VOF3 [Cc], compare: structure
functional: LDA against the same structure
LDA energy above the lower-energy polymorph in the trial report: 33 meV atom⁻¹

cubic perovskite CsZnF<sub>3</sub>, compare: structure
functional: LDA against the same structure
LDA energy above the lower-energy polymorph in the trial report: 22 meV atom⁻¹

orthorhombic NiPtGe [Pnma], compare: structure
functional: LDA against the same structure
LDA energy above the lower-energy polymorph in the trial report: 26 meV atom⁻¹